Simulation summary

With PBEsol+DMFT, we obtain for MAX-phase niobium gallium carbide (Nb2GaC) (under biaxial strain of -0.75% in the (0001) plane) an electronic heat capacity coefficient of 4.272 mJ/(mol K²).
Calculations on titanium(II) sulfide (TiS) (space group No. 187) with r2SCAN yield a constant-volume heat capacity (Cv, 50 K) of 2.6 J/(mol K), a constant-volume heat capacity (Cv, 100 K) of 15.6 J/(mol K), a constant-volume heat capacity (Cv, 200 K) of 35.0 J/(mol K), a constant-volume heat capacity (Cv, 298 K) of 42.2 J/(mol K), a constant-volume heat capacity (Cv, 600 K) of 47.8 J/(mol K) and a constant-volume heat capacity (Cv, 1000 K) of 49.2 J/(mol K). Measurements on TiS (P63/mmc) find a heat capacity of 48.1 J/(mol K) (298.15 K).
With r2SCAN+U, we obtain for BaNiCr₂O₈ (space group No. 148) a constant-volume heat capacity (Cv, 50 K) of 44 J/(mol K), a constant-volume heat capacity (Cv, 100 K) of 106 J/(mol K), a constant-volume heat capacity (Cv, 200 K) of 179 J/(mol K), a constant-volume heat capacity (Cv, 298 K) of 218 J/(mol K), a constant-volume heat capacity (Cv, 600 K) of 270 J/(mol K) and a constant-volume heat capacity (Cv, 1000 K) of 287 J/(mol K).
Calculations on HfScRu (space group No. 47) with PBEsol+DMFT yield an electronic heat capacity coefficient of 5.205 mJ/(mol K²).
Calculations on TbNiGa (space group No. 62) with r2SCAN yield a ΔE_hull of 0.0 meV per atom, a DOS(E_F) of 0.59 per eV per atom, a bare electronic specific heat coefficient γ of 4.17 mJ/(mol K²) and a mass density of 8.95 g/cm3.
With r2SCAN+rVV10, we obtain for Tl₃PbU₃Se₈ (space group No. 166) a ΔE_hull of 29 meV per atom, a cohesion energy of 4.43 eV atom⁻¹, a DOS(E_F) of 0.30 per eV per atom, a bare electronic specific heat coefficient γ of 10.6 mJ/(mol K²), a mass density of 7.69 g/cm3 and an E_form (SOC) of -1.064 eV atom⁻¹.
With r2SCAN, we obtain for NdTeF (space group P4/nmm) a constant-volume heat capacity (Cv, 50 K) of 26.4 J/(mol K), a constant-volume heat capacity (Cv, 100 K) of 51.6 J/(mol K), a constant-volume heat capacity (Cv, 200 K) of 67.2 J/(mol K), a constant-volume heat capacity (Cv, 298 K) of 71.1 J/(mol K), a constant-volume heat capacity (Cv, 600 K) of 73.8 J/(mol K) and a constant-volume heat capacity (Cv, 1000 K) of 74.4 J/(mol K).
With PBEsol+DMFT, we obtain for Ti₄MoWP₄ (space group No. 83) an electronic heat capacity coefficient of 16.37 mJ/(mol K²).
With r2SCAN+U, we obtain for Cr₂SiO₆ (space group No. 58) a ΔE_hull of 95 meV per atom, a DOS(E_F) of 0.07 per eV per atom, a bare electronic specific heat coefficient γ of 1.44 mJ/(mol K²) and a mass density of 4.44 g/cm3.
Calculations on Pb₂Bi₂Te₅ (space group No. 164) with r2SCAN+rVV10 yield a ΔE_hull of 68 meV per atom, a cohesion energy of 2.95 eV atom⁻¹, a DOS(E_F) of 0.07 per eV per atom, a bare electronic specific heat coefficient γ of 1.44 mJ/(mol K²), a mass density of 7.70 g/cm3 and an E_form (SOC) of -0.250 eV atom⁻¹. Experimentally, it has a formation enthalpy of -225 kJ/mol. Experimentally, Pb2Bi2Te5 (Pb2Bi2Se5 type, P-3m1) has a density of 8.1 g/cm³ (film, from lattice parameters, electron diffraction).
With r2SCAN+rVV10, we obtain for a-Ga₂O₃–SnO₂–ZnO–ZrO₂ (19 mol% Ga₂O₃, 35.7 mol% SnO₂, 25 mol% ZnO, 20.2 mol% ZrO₂) (remark: a learned potential made the glass) a vibrational entropy (300 K) of 2.41 k_B per atom and a zero-point energy (ZPE) of 67.4 meV per atom.
With PBEsol, we obtain for Ca₂OTe (space group No. 129) a C_P(T = 300 K) of 91.88 J/(mol K), a S(298.15 K) of 123.96 J/(mol K) and a zero-frequency electronic refractive index (directional average) of 2.434.
Calculations on MnAs₂S₄ (space group No. 12) with r2SCAN+rVV10 yield a constant-volume heat capacity (Cv, 50 K) of 45.5 J/(mol K), a constant-volume heat capacity (Cv, 100 K) of 99.4 J/(mol K), a constant-volume heat capacity (Cv, 200 K) of 147.0 J/(mol K), a constant-volume heat capacity (Cv, 298 K) of 161.0 J/(mol K), a constant-volume heat capacity (Cv, 600 K) of 170.8 J/(mol K) and a constant-volume heat capacity (Cv, 1000 K) of 173.6 J/(mol K).
With r2SCAN+rVV10, we obtain for BaSrCa2Se4 (space group P2/m) a vib. entropy (50 K) of 36.8 J/(mol K), a vib. entropy (100 K) of 116.8 J/(mol K), a vib. entropy (200 K) of 234.4 J/(mol K), a vib. entropy (298 K) of 309.6 J/(mol K), a vib. entropy (600 K) of 447.2 J/(mol K) and a vib. entropy (1000 K) of 548.0 J/(mol K).
Calculations on cubic NaWO₃ with r2SCAN yield a ΔE_hull of 4 meV per atom, a cohesion energy of 5.80 eV atom⁻¹, a DOS(E_F) of 0.19 per eV per atom, a bare electronic specific heat coefficient γ of 2.25 mJ/(mol K²), a mass density of 7.27 g/cm3 and an E_form (SOC) of -2.283 eV atom⁻¹.
Calculations on ordered Ni₃Ga₀.₇₅Al₀.₂₅ (space group No. 123) with r2SCAN yield a ΔE_hull of 0.0 meV per atom, a cohesion energy of 4.56 eV atom⁻¹, a DOS(E_F) of 0.52 per eV per atom, a bare electronic specific heat coefficient γ of 4.88 mJ/(mol K²) and a mass density of 8.83 g/cm3.
Calculations on Ba₂CuAuO₄ (space group No. 123) with PBEsol+DMFT (remark: doubtful: the cells may be in different spin or electronic states, so their differences needn't come from the stated change) yield an electronic heat capacity coefficient of 23.592 mJ/(mol K²).
With r2SCAN, we obtain for Ti₃Ir₃Ge₂Si (space group No. 189) a ΔE_hull of 0.0 meV per atom, a cohesion energy of 6.20 eV atom⁻¹, a DOS(E_F) of 0.83 per eV per atom, a bare electronic specific heat coefficient γ of 17.64 mJ/(mol K²), a mass density of 11.09 g/cm3 and an E_form (SOC) of -0.875 eV atom⁻¹.
With r2SCAN, we obtain for YPd₉Sn₂ (space group No. 123) a ΔE_hull of 3 meV per atom, a cohesion energy of 4.59 eV atom⁻¹, a DOS(E_F) of 0.16 per eV per atom, a bare electronic specific heat coefficient γ of 4.7 mJ/(mol K²), a mass density of 10.83 g/cm3 and an E_form (SOC) of -0.619 eV atom⁻¹.
Calculations on ordered WSe₀.₅S₁.₅ (space group No. 187) with r2SCAN+rVV10 yield a vib. entropy (50 K) of 5.4 J/(mol K), a vib. entropy (100 K) of 18.9 J/(mol K), a vib. entropy (200 K) of 48.9 J/(mol K), a vib. entropy (298 K) of 72.9 J/(mol K), a vib. entropy (600 K) of 121.2 J/(mol K) and a vib. entropy (1000 K) of 158.4 J/(mol K).
With r2SCAN+rVV10, we obtain for NbOF3 (space group Cmcm) a vib. entropy (50 K) of 9.0 J/(mol K), a vib. entropy (100 K) of 32.5 J/(mol K), a vib. entropy (200 K) of 78.5 J/(mol K), a vib. entropy (298 K) of 115.0 J/(mol K), a vib. entropy (600 K) of 191.5 J/(mol K) and a vib. entropy (1000 K) of 252.5 J/(mol K).
Calculations on Sc2AlN3 (space group Pmmm) with PET-OMAD-S (machine-learned potential) yield a lowest zone-center optical phonon frequency (negative if imaginary) of 114.8 1/cm, a mean coefficient of linear thermal expansion at T = 300 K of 11.59 ×10⁻⁶ K⁻¹, a thermodynamic Grüneisen parameter γ_th at 300 K of 2.472, a C_P(T = 300 K) of 114.66 J/(mol K) and a S(298.15 K) of 95.10 J/(mol K).
Calculations on Ba₃Ag₄Zn₂ (space group No. 12) with r2SCAN yield a ΔE_hull of 15 meV per atom, a cohesion energy of 2.54 eV atom⁻¹, a DOS(E_F) of 0.67 per eV per atom, a bare electronic specific heat coefficient γ of 14.31 mJ/(mol K²) and a mass density of 6.14 g/cm3.
With r2SCAN, we obtain for La₂CCl (space group No. 166) a ΔE_hull of 0.0 meV per atom, a cohesion energy of 5.46 eV atom⁻¹, a DOS(E_F) of 0.41 per eV per atom, a bare electronic specific heat coefficient γ of 3.88 mJ/(mol K²) and a mass density of 5.70 g/cm3.